At the r²SCAN level, Ga₄PAs₃ (No. 215) shows an atomic volume of 22.3 Å³/atom.
At the GGA-PBEsol level, TiSiC₂ (No. 115) (remark: doubtful: the gap is so narrow that the bands may be inverted) shows a conduction-band effective mass of 0.44 m_e.
According to PET-OMAD-S (machine-learned potential), MgCdTe₂ (No. 115) has an E_f of -0.60 eV/atom.
At the r2SCAN+rVV10 level, Ta₄PTe₄ (No. 55) shows an E_f of -0.56 eV/atom.